Computed values

## K2Cu2CrTe4 in C2/m
PET-OMat-S (machine-learned potential) results
lowest optical phonon at the zone centre (negative if imaginary): 37.90 cm⁻¹

## NiNa2O2 in #166
r²SCAN results
lowest optical phonon at the zone centre (negative if imaginary): 57.65 cm⁻¹

## CsI2 in #12, [010]–[100] shear strain: +4.5%
r²SCAN results
lowest optical phonon at the zone centre (negative if imaginary): 13.78 cm⁻¹
mean electronic relative permittivity: 4.058
long-wavelength refractive index (mean over directions): 2.015

## TiHfSi in #129, +2.4% [110] uniaxial strain, lateral dimensions fixed
MACE-MPA-0 (machine-learned potential) results
lowest optical phonon at the zone centre (negative if imaginary): 88.25 cm⁻¹

## SnLiAs in #166, -3% isotropic strain within the (10-10) plane
SOGGA results
lowest optical phonon at the zone centre (negative if imaginary): 69.10 cm⁻¹

## C2H2N6O4 in #14, P = 6 GPa
HSE06+D3(BJ) results
lowest optical phonon at the zone centre (negative if imaginary): 49.54 cm⁻¹

## Hf3TaCN3 in P3m1
PET-OMat-S (machine-learned potential) results
lowest optical phonon at the zone centre (negative if imaginary): 73.67 cm⁻¹

## L12 CuAu3
PET-OMat-S (machine-learned potential) results
lowest optical phonon at the zone centre (negative if imaginary): 75.32 cm⁻¹